Within r2SCAN, Ti5C2N in #166 is found to have a D_calc of 4.70 g/cc, an energy above the convex hull of competing phases of 74 meV atom⁻¹, a cohesive energy per atom of 6.47 eV/atom and an electronic DOS g(EF) of 0.56 per eV per atom.

Within r2SCAN+rVV10, amorphous Ta70Zr30 oxide (remark: a learned potential made the glass) is found to have a material density of 7.12 g/cc.

Within r2SCAN, IrK2F6 in #164 (remark: elastically unstable) is found to have a D_calc of 4.84 g/cc.

Within r2SCAN, Y5Gd3Ba4O15 in #6 is found to have a D_calc of 6.37 g/cc, an energy above the convex hull of competing phases of 45 meV atom⁻¹ and a cohesive energy per atom of 6.51 eV/atom.

Within r2SCAN+rVV10, amorphous 41.4ZrO2·14.9La2O3·29.9SiO2·13.8HfO2 (remark: a learned potential made the glass) is found to have a material density of 5.48 g/cc.

Within r2SCAN, AlSi4C4N in #156 is found to have a D_calc of 3.23 g/cc, an energy above the convex hull of competing phases of 26 meV atom⁻¹ and a cohesive energy per atom of 6.29 eV/atom.

ScY5N6 in #12 was studied in r2SCAN+rVV10, where its D_calc equals 5.65 g/cc, its energy above the convex hull of competing phases equals 35 meV atom⁻¹ and its cohesive energy per atom equals 6.60 eV/atom.

Within r2SCANh, SrEuMnO4 in I4mm is found to have a D_calc of 6.64 g/cc and an energy above the convex hull of competing phases of 8 meV atom⁻¹.